Calculated properties

| Crystal | Space group | Functional | Remark | Total spin moment per formula unit [μB] |
|---|---|---|---|---|
| TmWO3(PO4) | P21 | r2SCAN+rVV10 | 4f moments left out | 0.00 |
| cubic PdFe intermetallic | Pm$\bar{3}$m | r²SCAN | not the ground state | 3.55 |
| rhombohedral Cs$_{2}$KSbF$_{6}$ | R3 | r²SCAN | - | 0.00 |
| V4NiGa3 | P-4m2 | r²SCAN | - | 0.00 |
| monoclinic Fe$_{3}$Ir$_{8}$ intermetallic | C2/m | HSE06 | - | 10.65 |
| orthorhombic HfGe$_{4}$Bi$_{5}$ | Pca2$_{1}$ | r2SCAN+rVV10 | - | 0.00 |
| monoclinic Rb$_{2}$LaCeSe$_{4}$ (rubidium lanthanum cerium selenide) | P2/m | r2SCAN+rVV10 | - | 0.00 |
| monoclinic LiAg$_{2}$VO$_{4}$ (lithium silver vanadium oxide) | P2/c | r²SCAN | - | 0.00 |
| tetragonal Cr$_{2}$Si (chromium silicide) | P4$_{2}$/mmc | r2SCAN+rVV10 | - | 0.00 |
| trigonal WVSe$_{2}$Te$_{2}$ | P3m1 | LDA | another spin order may be lower | 0.79 |
| LaRhBi2 | P4/nmm | r2SCAN+rVV10 | the magnetic order is undecided | 0.43 |
| tetragonal Sr$_{2}$MnIr$_{3}$Ge$_{4}$ (strontium manganese iridium germanide) | P$\bar{4}$m2 | r²SCAN | - | 0.00 |
| antifluorite Rb$_{2}$O | Fm$\bar{3}$m | HSE06+D3 | - | 0.00 |
| Fe4Zn3 | I4/mmm | WC | other calculations of this phase find no net moment | 8.35 |
| tetragonal FeAu$_{2}$Ni intermetallic | P4/mmm | LAK | not the ground state | 4.06 |
| K2NiF4-type Ba$_{2}$SnO$_{4}$ | - | r²SCAN | - | 0.00 |